orthorhombic La3Y3Zn3AlSn2 in #44 was studied in DFT (PBEsol), where its lowest zone-center optical phonon frequency (negative if imaginary) equals 37.64 cm^-1.
Within r2SCAN meta-GGA, tetragonal Zr2VZn in #123 is found to have a real permittivity ε′ at 633 nm of 4.3 and an imaginary part of the relative permittivity at 633 nm of 20.
tetragonal Mn3Rh12Ir in #123 was studied in r2SCAN meta-GGA, where its atomic volume equals 13.8 Å3/atom.
Within DFT-LDA, orthorhombic Sc2Se3 in #70 (-1.5% uniaxial strain along [001]) is found to have a hole effective mass (harmonic mean over directions) of 0.288 mₑ.